{"compound": "ErGa", "space_group": "Cmcm", "method": "r²SCAN", "volume of the unit cell [Å³]": 183.2, "number of formula units Z": 4, "volume per atom [Å³]": 22.90}
{"compound": "TmCuO2", "space_group": "R-3m", "method": "r²SCAN", "unit-cell volume (hexagonal axes, 12 atoms) [Å³]": 174.8}
{"compound": "LaYO3", "space_group": "P-3m1", "method": "r²SCAN", "cell volume (Z = 2) [Å³]": 149.6}
{"compound": "Ru", "space_group": "Fm-3m", "method": "r²SCAN+rVV10", "cell volume V [Å³]": 54.07, "number of atoms in the cell": 4}
{"compound": "InPdF3", "space_group": "Pm-3m", "method": "SevenNet-0 (machine-learned potential)", "unit-cell volume (Z = 1) [Å³]": 80.53}
{"compound": "CdZn3Se4", "space_group": "P-4m2", "method": "r²SCAN+rVV10", "unit cell volume [Å³]": 190.5, "number of formula units Z": 1}
{"compound": "CaAgSb", "space_group": "P4/nmm", "method": "r²SCAN+rVV10", "unit cell volume [Å³]": 150.0, "number of atoms in the cell": 6, "volume per atom [Å³]": 25.00}
{"compound": "Ba2Pd4Sb2S", "space_group": "P-3m1", "method": "r²SCAN", "conventional cell volume (Z = 1) [Å³]": 221.0, "volume per atom [Å³]": 24.55}
{"compound": "Cu2ZnSnS4", "space_group": "I-4", "method": "MACE-MPA-0 (machine-learned potential)", "unit cell volume [Å³]": 326.3, "number of formula units Z": 2}
{"compound": "Fe3Pt", "space_group": "P63/mmc", "method": "SevenNet-0 (machine-learned potential)", "volume of the unit cell [Å³]": 209.7, "number of formula units Z": 4}
{"compound": "LaCuAs", "space_group": "P63/mmc", "method": "HISS", "volume of the unit cell [Å³]": 128.8, "number of formula units Z": 2, "volume per atom [Å³]": 21.47}
{"compound": "CuAu-ordered GaAlN2", "method": "r²SCAN+rVV10", "unit cell volume [Å³]": 43.35, "number of formula units Z": 1}
{"compound": "Fe6SnPb2Si3", "space_group": "P3m1", "method": "GGA-PBEsol", "unit-cell volume (12 atoms) [Å³]": 181.2, "volume per atom [Å³]": 15.10}
{"compound": "Pt2NiAl4", "space_group": "R-3m", "method": "GGA-PBEsol", "unit-cell volume (hexagonal axes, 21 atoms) [Å³]": 309.0}
{"compound": "Ca2Pd4AuSn3", "space_group": "P-4m2", "method": "r²SCAN", "unit cell volume (Z = 1) [Å³]": 214.8, "volume per atom [Å³]": 21.48}
{"compound": "Cu2In2STeSe2", "space_group": "C2", "method": "PET-MAD-S 1.6 (machine-learned potential)", "unit cell volume [Å³]": 399.5, "number of formula units Z": 2}